Computed values

compound & space group & theory & isotropically averaged linear thermal expansion coefficient (TEC) at 300 K [×10⁻⁶ K⁻¹] & Grüneisen constant γ at 300 K & isobaric heat capacity C$_{p}$ at T = 300 K [J/(mol K)] & absolute entropy at 298.15 K [J/(mol K)] & lab value \\
\hline
ordered CuGaTe$_{1.5}$Se$_{0.5}$ & #5 & r2SCAN & 9.549 & 1.076 & 96.56 & 156.92 & - \\
cubic titanium disulfide (TiS2) & #227 & PBEsol & 14.91 & 1.213 & 67.74 & 76.83 & TiS2 (C6, P-3m1): linear thermal expansion coefficient 19.4 10⁻⁶/K (along c, 298 K, Ti1+xS2, x near 0); TiS2 (P-3m1): heat capacity 67.9 J/(mol K) (298.15 K); TiS2 (trigonal, P-3m1): standard entropy 78 J/(mol K) (298 K) \\
NaCl-type lanthanum monoselenide (LaSe) & - & PBEsol & 10.73 & 1.683 & 49.86 & 79.64 & heat capacity 11.757 cal/(mol K) (298 K), standard entropy 19.4 cal/(mol K) (298 K) \\
antiperovskite NSbSr$_{3}$ & - & PBEsol & 12.99 & 1.364 & 119.55 & 195.20 & - \\
HfNi$_{4}$ScSi$_{4}$ & #65 & PBEsol & 9.211 & 1.736 & 223.7 & 251.7 & - \\
Cu$_{3}$S$_{2}$Te$_{2}$V & #35 & r2SCAN & 12.32 & 0.882 & 185.04 & 262.32 & - \\
RhRu & #123 & PBEsol & 7.501 & 2.425 & 49.14 & 61.10 & - \\
rock-salt strontium selenide (SrSe) & - & PBEsol & 14.45 & 1.456 & 49.42 & 81.22 & - \\